| formula | space group | case | theory | result |
|---|---|---|---|---|
| CsCdMnCl₆ | C2 | - | r2SCAN+U+rVV10 | mean Bader basin volume (Cs) 38.8 Å³; mean Bader basin volume (Cd) 16.1 Å³; mean Bader basin volume (Mn) 9.6 Å³; mean Bader basin volume (Cl) 31.4 Å³ |
| RbHg₂GaF₈ | P-1 | - | r2SCAN | hole mass (at 2° from b) 1.2 m_e; hole mass (at 19° from the normal to the ab plane) 23 m_e |
| Cs5CuO2Te | P4/mmm | at 0.5 GPa | TPSSh | calculated band gap 1.78 eV |
| NpSn2Cl8 | C2/m | - | r2SCAN+rVV10 | sizes of spin moments (with spin-orbit coupling, Np) 2.70 μB; net spin moment (with spin-orbit coupling) 2.88 μB per formula unit |